SnPt2U2 (P4_2/mnm) was studied in r²SCAN (remark: the magnetic order is undecided), where its total spin moment equals 0.09 μB/formula unit.

Within HSE06, CaIrO4 (P21/c) (remark: other calculations of this phase find no net moment) is found to have a magnetic moment per formula unit of 1.00 μB.